| Crystal | Symmetry | Theory | Remark | Result |
|---|---|---|---|---|
| KScHf2O6 | Amm2 | DFT-r2SCAN | - | conventional cell volume 275.5 Å³; number of formula units Z 2 |
| hexagonal Mg₄IrAgSn₂ | P-6m2 | rVV10 | - | unit cell volume (Z = 1) 168.1 Å³; volume per atom 21.01 Å³ |
| orthorhombic CaYAuTe₃ | Cmcm | BEEF-vdW | - | cell volume V (Z = 4) 725.5 Å³; volume per atom 30.23 Å³ |
| tetragonal HfAlC₂ | P4/mmm | BEEF-vdW | - | unit cell volume 46.10 Å³; number of atoms in the cell 4 |
| vacancy-ordered double perovskite potassium hexabromostannate | Fm-3m | DFT-PBEsol | - | cell volume V (36 atoms) 1165 Å³ |
| monoclinic InAl₂GaP₃As | Pm | DFT-r2SCAN | - | cell volume V 177.9 Å³; number of formula units Z 1 |
| monoclinic Ag₄Se | P2₁ | r²SCAN+rVV10 | - | unit-cell volume (80 atoms) 1499 Å³ |
| In3AlSb2P2 | Pmm2 | MACE-MPA-0 (machine-learned potential) | - | unit cell volume (8 atoms) 234.8 Å³ |
| ZnMn2O4 | I41/a | SevenNet-0 (machine-learned potential) | not the ground state | unit cell volume (Z = 4) 314.6 Å³ |
| zinc-blende CdTe | F-43m | DFT-PBE | - | unit cell volume (Z = 4) 290.3 Å³ |
| cubic barium stannate | Pm-3m | r²SCAN+D3(BJ) | - | conventional cell volume 70.36 Å³; number of atoms in the cell 5; volume per atom 14.07 Å³ |
| MgMo2S4 | P-1 | DFT-HSE06 | - | cell volume (Z = 2) 239.3 Å³ |
| L10 NbIr | - | DFT-HSE06 | - | unit cell volume (2 atoms) 31.25 Å³ |
| tetragonal Hf₂Co₂SbAs | I-42d | DFT-r2SCAN | - | volume of the unit cell 412.1 Å³; number of atoms in the cell 24 |
| cubic lead | Im-3m | DFT-r2SCAN | - | volume of the unit cell (2 atoms) 62.02 Å³ |
| Ca3Mg | P-6m2 | DFT-PBEsol | - | unit cell volume (Z = 1) 145.4 Å³ |
| rock-salt hafnium carbide | - | LAK | - | conventional cell volume 101.3 Å³; number of atoms in the cell 8 |
| tetragonal CaBi₄O₆Br₂ | I4/mmm | BEEF-vdW | - | volume of the unit cell 543.4 Å³; number of atoms in the cell 26; volume per atom 20.90 Å³ |
| monoclinic Ti₅VC₆ | C2/m | DFT-r2SCAN | - | unit cell volume (24 atoms) 238.4 Å³ |
| AlIrNiGa | F-43m | DFT-r2SCAN | - | unit cell volume (16 atoms) 207.2 Å³ |
| tetragonal YCuCoP₂ | I-4m2 | DFT-PBEsol | - | unit cell volume (Z = 2) 138.9 Å³ |
| paramelaconite (Cu₄O₃) | - | MACE-MPA-0 (machine-learned potential) | - | volume of the unit cell 345.6 Å³; number of atoms in the cell 28 |
| triclinic GaHf₂O₄ | P1 | DFT-r2SCAN | - | unit cell volume 990.2 Å³; number of formula units Z 11 |
| tetragonal Rb₂CuMnCl₆ | P4/mbm | r²SCAN+rVV10 | - | unit cell volume (20 atoms) 480.6 Å³ |